{"compound": "tetragonal cadmium indium oxide", "space_group": "P-42m", "method": "DFT (PBEsol)", "calculated lowest direct band-gap energy E_dir [eV]": 0.704}
{"compound": "C14 YOs2", "space_group": "P6_3/mmc", "method": "HSE06+D3", "lattice parameter along the a axis [Å]": 5.175, "length of lattice vector c [Å]": 8.858, "measured": "a = 5.303, c = 8.786 Å (MgZn2 type)"}
{"compound": "non-crystalline aluminum silicon oxynitride (Al0.55Si0.45O0.936N0.526)", "method": "r2SCAN meta-GGA", "remark": "a learned potential made the glass", "energy of formation per atom [eV per atom]": -2.267}
{"compound": "YGaSe2", "space_group": "R-3m", "method": "PET-OMat-S (machine-learned potential)", "volume per atom [Å³ per atom]": 26.9}
{"compound": "amorphous Ti47Si27Hf26 oxide", "method": "r²SCAN+rVV10", "remark": "a learned potential made the glass", "volumetric mass density [g/cc]": 4.767, "elastic modulus (E) [GPa]": 104.428, "average cation coordination": 5.224, "avg. bond length [Å]": 1.917, "ΔE_form [eV per atom]": -3.284}
{"compound": "orthorhombic BaCuSn2", "space_group": "Cmcm", "method": "r2SCAN meta-GGA", "⟨V_Bader⟩(Ba) [Å³]": 29.1, "⟨V_Bader⟩(Cu) [Å³]": 17.9, "⟨V_Bader⟩(Sn) [Å³]": 30.9}
{"compound": "YGa–GaN(000-1) interface", "method": "r2SCAN meta-GGA", "γ_int [J/m²]": 0.72}
{"compound": "AuAlS2", "space_group": "C2/c", "method": "DFT (PBEsol)", "average electron effective mass [mₑ]": 0.24}
{"compound": "Ca2CeS4", "space_group": "Pbam", "method": "HSE06 hybrid DFT", "calculated VBM–CBM gap [eV]": 2.21}
{"compound": "rhombohedral RbNdS2", "space_group": "R-3m", "method": "r²SCAN and r²SCAN+rVV10", "highest polar longitudinal optical phonon frequency [cm⁻¹]": 287}
{"compound": "SmPtGe", "space_group": "Pnma", "method": "r2SCAN meta-GGA", "⟨V_Bader⟩(Sm) [Å³]": 17.6, "⟨V_Bader⟩(Pt) [Å³]": 24.6, "⟨V_Bader⟩(Ge) [Å³]": 18.2}
{"compound": "(10-1) monoclinic cupric selenate surface", "space_group": "P2_1/m", "system": "top layer half a layer of Cu, then O", "method": "r2SCAN meta-GGA", "calculated band gap energy at the crystal face [eV]": 1.04}
{"compound": "CaZrO3 on Ge", "method": "r2SCAN meta-GGA", "remark": "a learned potential made the glass; this method failed its lab check", "ρ (insulator) [g/cc]": 4.048, "high-frequency dielectric constant of the insulator": 3.629}
{"compound": "monoclinic LiTl3Ga2I6", "space_group": "C2/m", "method": "r²SCAN+rVV10", "average Li Bader charge [e]": 0.92, "average Tl Bader charge [e]": 0.57, "average Ga Bader charge [e]": 0.56, "average I Bader charge [e]": -0.63}
{"compound": "monoclinic MnRhPuO6", "space_group": "C2/c", "method": "r²SCAN+U", "minimum Mn–O interatomic distance [Å]": 1.92, "minimum Rh–O interatomic distance [Å]": 2.00, "minimum Pu–O interatomic distance [Å]": 2.03}
{"compound": "monoclinic Na5PaS5", "space_group": "C2/m", "system": "at 300 K", "method": "r2SCAN meta-GGA", "median group velocity vg of the heat carriers in the most thermally resistive direction [km s⁻¹]": 1.4, "κ-weighted median phonon lifetime for transport along the least conductive direction [ps]": 9.4}
{"compound": "triclinic ZnGa3Al2", "space_group": "P-1", "method": "r2SCAN meta-GGA", "calculated VBM–CBM gap [eV]": 0.00}
{"compound": "orthorhombic TiNbGe2Si2", "space_group": "F222", "method": "r2SCAN meta-GGA", "D(E) averaged from about 0.2 eV below to about 0.2 eV above EF [states/eV per atom]": 0.267, "isotropically averaged Drude plasma energy [eV]": 4.218, "directionally averaged resistivity–mean free path product [10⁻¹⁶ Ω m²]": 20.89}
{"compound": "(110) tetragonal Ca5Zn4Ge surface", "space_group": "P4/mmm", "system": "5.1 Å film", "method": "r2SCAN meta-GGA", "work function Φ [eV]": 2.70}
{"compound": "rhombohedral CaLa2ZrO6", "space_group": "R3", "method": "r²SCAN shifted to the HSE06 gap", "direct absorption onset at α = 1 μm⁻¹ [eV]": 6.14, "calculated absorption edge offset above Eg [eV]": 0.17, "direct absorption onset at α = 10 μm⁻¹ [eV]": 6.34, "optical absorption coefficient for vertical transitions at a wavelength of 589 nm [per μm]": 0.00, "ideal PCE at 0.5 μm absorber thickness (direct transitions only) [%]": 0.0}
{"compound": "L12 TaRh3", "method": "HISS+SOC", "minimum optical phonon frequency ω_min at the Γ point (imaginary modes negative) [cm⁻¹]": 131.5}
{"compound": "tetragonal La2IrPd3Ge4", "space_group": "P4mm", "method": "r2SCAN meta-GGA", "Pd 4d orbital occupancy per atom": 9.2, "occupied Pd 4d band centre relative to EF [eV]": -3.56, "Ge 4s orbital occupancy per atom": 1.4, "occupied Ge 4s band centre relative to EF [eV]": -8.96, "Ge 4p orbital occupancy per atom": 2.8, "occupied Ge 4p band centre relative to EF [eV]": -3.25}
{"compound": "trigonal Li3SmSb2", "space_group": "P-3m1", "system": "C_Sb defect", "method": "r²SCAN with HSE06 band edges", "remark": "4f levels left out", "charge-state transition level (-/0) referenced to the VBM [eV]": 0.00, "charge-state transition level (-/0) under the CBM [eV]": 0.07}
{"compound": "hexagonal HfCo2Ga3", "space_group": "P6/mmm", "method": "r2SCAN meta-GGA", "(ρλ)_max (worst transport axis) [×10⁻¹⁶ Ω m²]": 48.3}
{"compound": "orthorhombic tungsten triselenide", "space_group": "P2_12_12_1", "method": "r²SCAN+rVV10", "magnetic moment per atom [μB per atom]": 0.00}
{"compound": "orthorhombic arsenic(II) sulfide", "space_group": "Pbcn", "method": "r²SCAN+rVV10", "ΔE_hull [meV per atom]": 24, "cohesive energy [eV per atom]": 3.21, "ρ_calc [g/cc]": 3.98, "measured": "AsS (α, P21/c): density = 3.5 g/cm³ (298 K)"}
{"compound": "CsCr(SeO4)2", "space_group": "P-3", "method": "r2SCAN meta-GGA", "ΔE_hull [meV per atom]": 0.0, "cohesive energy [eV per atom]": 3.98, "ρ_calc [g/cc]": 3.99}
{"compound": "monoclinic C15H11I2MnN3", "space_group": "C2/c", "method": "HSE06 hybrid DFT", "calculated VBM–CBM gap [eV]": 2.73}
{"compound": "Ba2SeH2", "space_group": "I4/mmm", "method": "DFT (PBEsol)", "Debye temperature derived from elastic moduli [K]": 221.8}
{"compound": "monoclinic C7H4N2O2Se", "space_group": "P2_1", "method": "r²SCAN+rVV10", "N 2p orbital occupancy per atom": 2.7, "occupied N 2p band centre relative to the VBM [eV]": -4.89, "Se 4p orbital occupancy per atom": 3.6, "occupied Se 4p band centre relative to the VBM [eV]": -3.22}
{"compound": "LaZnSn", "space_group": "P63/mmc", "system": "119Sn Mössbauer spectrum", "method": "r2SCAN meta-GGA", "δ(Sn) relative to CaSnO3 or SnO2 [mm/s]": 1.76, "QS(Sn) [mm/s]": 0.57, "EFG tensor eigenvalue Vzz for Sn [×10²¹ V/m²]": -6.83, "Sn quadrupolar asymmetry parameter ηQ": 0.00}
{"compound": "tetragonal Y2Ir3CuAl4", "space_group": "P-4m2", "method": "r2SCAN meta-GGA", "average Y Bader charge [e]": 1.81, "average Ir Bader charge [e]": -3.35, "average Cu Bader charge [e]": -0.84, "average Al Bader charge [e]": 1.82}